Computed values

Ba2ScTaO6 [P4/mmm], -1% uniaxial strain along [001] by DFT-r2SCAN => energy relative to the unstrained cell 1.263 meV/atom, uniaxial stress, positive in tension -2.485 GPa
MgPd14As [Amm2, #38] by DFT-r2SCAN => resistivity times mean free path along worst axis 16.2 ×10⁻¹⁶ Ω m²